formula & symmetry & functional & result \\
\hline
Hf2NbIn & Cmcm & GGA-PBEsol & unit cell volume (Z = 4) 320.4 Å³ \\
AuRhO2 & P63/mmc & SevenNet-0 (machine-learned potential) & unit cell volume (Z = 2) 106.6 Å³ \\
Zr2TeSe & P-1 & r²SCAN & unit cell volume (8 atoms) 179.1 Å³ \\
Cu2NiPt & P4/mmm & EAM (force field) & unit cell volume (Z = 1) 46.77 Å³; volume per atom 11.69 Å³ \\
MgCdZn2O4 & Pm & MACE-MPA-0 (machine-learned potential) & unit cell volume 107.1 Å³; number of atoms in the cell 8 \\
La12Ni2Sn3 & I4/mmm & r²SCAN & unit cell volume 1072 Å³; number of atoms in the cell 34; volume per atom 31.54 Å³ \\
La4SeO3 & Pm-3m & r²SCAN & unit cell volume (Z = 1) 163.7 Å³; volume per atom 20.46 Å³ \\
Sr5O4 & I4/m & r²SCAN & unit cell volume 362.9 Å³; number of formula units Z 2 \\
Ba4PI4Br & C2/m & GGA-PBEsol & unit cell volume 881.3 Å³; number of formula units Z 2 \\
Ni6O7 & P-1 & r2SCAN+U & unit cell volume 123.6 Å³; number of formula units Z 1 \\
ScNi2Al & P4/mmm & GGA-PBEsol & unit cell volume (Z = 1) 53.90 Å³ \\
CdZnS2 & P-4m2 & PET-OMat-S (machine-learned potential) & unit cell volume (4 atoms) 92.08 Å³ \\
PbLaZnNbO6 & R3 & r²SCAN & unit cell volume (hexagonal axes) 392.8 Å³; number of formula units Z 3; volume per atom 13.09 Å³ \\
Co2FeAl & P4/mmm & MACE-MPA-0 (machine-learned potential) & unit cell volume 46.96 Å³; number of formula units Z 1 \\
Sc3GaO6 & R3 & MACE-MPA-0 (machine-learned potential) & unit cell volume (hexagonal axes) 344.6 Å³; number of atoms in the cell 30; volume per atom 11.49 Å³ \\
In4AlAs4Sb & R3m & PET-OMat-S (machine-learned potential) & unit cell volume (hexagonal axes, 30 atoms) 889.8 Å³ \\
Cs2BeF4 & Fd-3m & GGA-PBE & unit cell volume 1135 Å³; number of atoms in the cell 56 \\
CuCd2O3 & Immm & r2SCAN+U & unit cell volume (Z = 2) 144.5 Å³ \\
Mo5O12 & Ia-3d & r2SCAN+U & unit cell volume (Z = 8) 2282 Å³ \\
CdZn6Se3Te4 & R3m & Stillinger-Weber (force field) & unit cell volume (hexagonal axes) 1113 Å³; number of atoms in the cell 42 \\
TaNbN2 & P-3m1 & MACE-MPA-0 (machine-learned potential) & unit cell volume 130.5 Å³; number of formula units Z 3 \\
SrZn2Sb2 & P-3m1 & optB88-vdW & unit cell volume 141.5 Å³; number of atoms in the cell 5 \\
Ba2BiNpO6 & C2/m & r²SCAN & unit cell volume 340.6 Å³; number of formula units Z 2 \\
InAl5 & P4/mmm & r²SCAN & unit cell volume (6 atoms) 105.6 Å³; volume per atom 17.60 Å³ \\
Ru2TeSe3 & P21 & GGA-PBEsol & unit cell volume 220.5 Å³; number of atoms in the cell 12 \\
SnSb2Te4 & R-3m & rev-vdW-DF2 & unit cell volume (hexagonal axes, 21 atoms) 685.3 Å³ \\
cubic ZrAl3 & - & r²SCAN & unit cell volume 68.20 Å³; number of atoms in the cell 4; volume per atom 17.05 Å³ \\
Ga2RuIr & Fm-3m & GGA-PBEsol & unit cell volume 216.3 Å³; number of formula units Z 4 \\
B3N2P & Amm2 & MACE-MPA-0+D3(BJ) (machine-learned potential) & unit cell volume 260.6 Å³; number of atoms in the cell 24; volume per atom 10.86 Å³ \\
Pb4CdS5 & R-3m & PET-OMAD-S (machine-learned potential) & unit cell volume (hexagonal axes, Z = 3) 732.0 Å³ \\
ScTeSe & P1 & r²SCAN & unit cell volume (6 atoms) 147.3 Å³; volume per atom 24.56 Å³ \\
LaPd5Ga2 & Immm & r²SCAN & unit cell volume (Z = 2) 282.9 Å³ \\